Calculated properties

rev-vdW-DF2 gives H on the N site (site 2 of 4) in Ti7NbN8 (titanium niobium nitride) [R-3m, #166] (x_H = 4.17%) a mean density of states in a window of roughly ±0.4 eV centred on EF of 0.424 states/eV per atom. rVV10 predicts that La3BiSe2 [P-3m1] has a mean density of states in a window of roughly ±0.4 eV centred on EF of 0.557 states/eV per atom. DFT-LDA gives neutral antisite Ag on the Ni sublattice in Ni-Ag-Al compound NiAgAl3 [P3m1, #156] (45-atom host supercell) a mean density of states in a window of roughly ±0.4 eV centred on EF of 0.230 states/eV per atom. r2SCAN meta-GGA gives La on the Ba site in BaPdAlSi2 (barium palladium aluminum silicide) [I-4m2, #119] (on 1 of 5 sublattice sites) a mean density of states in a window of roughly ±0.4 eV centred on EF of 0.239 states/eV per atom. mBEEF gives Sc on the Ta site in Ta-Nb-Mn compound Ta2Nb2Mn [I4/mmm, #139] (on 1 of 10 sublattice sites) a mean density of states in a window of roughly ±0.4 eV centred on EF of 0.920 states/eV per atom. optB88-vdW predicts that HfZrTiSnS8 [P2/m, #10] has a mean density of states in a window of roughly ±0.4 eV centred on EF of 0.128 states/eV per atom. optB88-vdW gives Cu2MgSnS3Se [Cc, #9] (remark: doubtful: the average over energy may be far from the value at the Fermi level itself, and can even change the other way) a mean density of states in a window of roughly ±0.4 eV centred on EF of 0.284 states/eV per atom. DFT (PBEsol) predicts that a neutral Pd-site vacancy in Tm-Pd-In compound TmPd2In [Fm-3m, #225] (32-atom host supercell) has a mean density of states in a window of roughly ±0.4 eV centred on EF of 2.141 states/eV per atom, a spin polarization near the Fermi level of -76.17 %, a total magnetization of the cell of 11.59 μ_B and a largest single-site spin moment (m_max) of 1.454 μ_B. r2SCAN+SOC predicts that CaPdGa2Si (calcium palladium gallium silicide) [C2, #5] has a mean density of states in a window of roughly ±0.4 eV centred on EF of 0.288 states/eV per atom. vdW-DF3-opt1 predicts that C18H10F2N2O4 [P-1, #2] (external pressure of 3 GPa) has a mean density of states in a window of roughly ±0.4 eV centred on EF of 0.076 states/eV per atom. r2SCAN+SOC predicts that a neutral Au vacancy (next to 10 Au and 2 Ca) in CaAu7 [Fm-3m] (32-atom cell) has a mean density of states in a window of roughly ±0.4 eV centred on EF of 0.334 states/eV per atom. DFT (PBEsol) gives NbWCu2Al4 [C222] (P-4m2 order) a mean density of states in a window of roughly ±0.4 eV centred on EF of 0.613 states/eV per atom and a total energy with respect to the C2-ordered phase of 6.617 meV/atom.